Compound, Symmetry, System, Method, Result
CaYCuTe3, P21/m, electrons, HSE06 + SOC, thermopower S with 1e+18 carriers/cm³ at 900 K -502 μV/K; thermopower S with 1e+19 carriers/cm³ at 900 K -354 μV/K; thermopower S with 1e+20 carriers/cm³ at 900 K -161 μV/K
Ge3(PO4)F3, "P1, #1", mobile electrons, r2SCAN + SOC, thermopower S with 1e+18 carriers/cm³ at 900 K -762 μV/K; thermopower S with 1e+19 carriers/cm³ at 900 K -564 μV/K; thermopower S with 1e+20 carriers/cm³ at 900 K -366 μV/K; thermopower S with 1e+21 carriers/cm³ at 900 K -174 μV/K
wurtzite InP, "P6_3mc, #186", valence-band holes, HSE06 + SOC, thermopower S with 1e+18 carriers/cm³ at 900 K 658 μV/K; thermopower S with 1e+19 carriers/cm³ at 900 K 460 μV/K; thermopower S with 1e+20 carriers/cm³ at 900 K 270 μV/K; thermopower S with 1e+21 carriers/cm³ at 900 K 114 μV/K
Sr3Si2P4, C2/c, holes, HSE06 + SOC, thermopower S with 1e+18 carriers/cm³ at 900 K 711 μV/K; thermopower S with 1e+19 carriers/cm³ at 900 K 513 μV/K; thermopower S with 1e+20 carriers/cm³ at 900 K 316 μV/K; thermopower S with 1e+21 carriers/cm³ at 900 K 130 μV/K